Calculated properties

Task: estimate the r2SCAN result for In2Au4SbBi [Fmmm] (remark: doubtful: it relaxed to a cell whose proportions differ from the given one's by over 8%).
Answer: formation energy from the elements -0.12 eV atom⁻¹

Task: estimate the r2SCAN with HSE06 band edges result for Si (001) covered by La3S4 (remark: this method failed its lab check).
Answer: barrier height Φ_Bn 0.32 eV and barrier height Φ_Bp 0.80 eV

Q: What does r2SCAN+rVV10 give for SrTcCl6 [R-3]?
A: The hull distance is 25 meV/atom, the E_coh is 3.78 eV atom⁻¹ and the volumetric mass density is 3.17 g/cm3.

Q: What does r2SCAN+rVV10 give for non-crystalline SiN (atomic ratio Si:N = 95:5, density 2.368 g/cm³) (remark: a learned potential made the glass; this method failed its lab check; its conductivities tend to be low)?
A: The k_AF (T = 300 K) is 0.779 W m-1 K-1 and the thermal diffusivity D at room temperature is 0.455 mm²/s.